Simulation summary

Calculations on monoclinic Ti8C4N3 in C2/m with PBEsol+DMFT at 600 K with a fixed double counting yield a proportion of states on the magnetic ions at the poorer edge of the DMFT band gap, defined as 0 if the gap is absent or set by a broad band of 0.00 % and an electronic heat capacity coefficient by DMFT of 14 mJ/(mol K²).